In$_{8}$HgCdSb$_{8}$Se$_{2}$ (Cm, No. 8) by HSE06 hybrid DFT (remark: doubtful: it includes the strain energy of another functional's geometry) => energy of mixing from CdIn4Sb4Se and HgIn4Sb4Se in the R3m structure -0.712 meV/atom